{"compound": "ZnMo2O4", "space_group": "Fd-3m, No. 227", "system": "double counting: following, bands: r2scan, kelvin: 600", "method": "r2SCAN+DMFT at 600 K, paramagnetic", "DMFT band gap in the paramagnetic phase [eV]": 0.0, "DMFT long-time local moment along one axis in the paramagnetic state, maximum over sites [μ_B]": 1.01, "maximum DMFT instantaneous local moment √⟨m_z²⟩ [μ_B]": 1.97}
{"compound": "NiSiB2O6", "space_group": "C2/c, No. 15", "system": "double counting: following, bands: pbesol, kelvin: 600", "method": "PBEsol+DMFT at 600 K, paramagnetic", "DMFT band gap in the paramagnetic phase [eV]": 5.7, "DMFT long-time local moment along one axis in the paramagnetic state, maximum over sites [μ_B]": 1.90, "maximum DMFT instantaneous local moment √⟨m_z²⟩ [μ_B]": 1.92}